HfMn5Ni [I4mm] by DFT (r2SCAN) -> crystal density 8.22 g/cm³, energy relative to the most stable decomposition products 49 meV/atom, cohesive energy 4.00 eV/atom, total DOS at the Fermi energy 0.51 per eV per atom
TlBi3O4I2 [Amm2] by r2SCAN with spin-orbit coupling -> VB-edge spin splitting Δv from r2SCAN 14 meV, spin splitting at the bottom of the conduction band with the r2SCAN meta-GGA 117 meV, CBM Rashba splitting parameter calculated with r²SCAN 1.28 eV Å, r²SCAN single-axis weight of the spin polarisation at the bottom of the conduction band 58 %, r²SCAN-calculated overall uniaxial share of spin polarisation at the conduction band edge 58 %
intermetallic VReFe2 [F-43m] by DFT (r2SCAN) -> calculated band gap 0.0 eV
rubidium lutetium double phosphate [P-3] by DFT (r2SCAN) (remark: without LO-TO splitting) -> highest-frequency Γ mode without LO–TO splitting 1134 1/cm
AlB2-type VB2 [P6/mmm] by DFT (r2SCAN) -> rigidity modulus 256 GPa, E-modulus 597 GPa [observed: Young's modulus 510 GPa]
Rb2NiP2 (rubidium nickel phosphide) [Cmcm] by DFT-PBE -> crystal density 3.49 g/cm³, energy relative to the most stable decomposition products -37 meV/atom, cohesive energy 3.11 eV/atom
LuNi2Pb [Fm-3m] by DFT (r2SCAN) -> crystal density 12.41 g/cm³, energy relative to the most stable decomposition products 116 meV/atom, cohesive energy 4.34 eV/atom, total DOS at the Fermi energy 0.57 per eV per atom
Na5MgSiAs [Pmma] by DFT-PBE -> ΔEf -0.2 eV/atom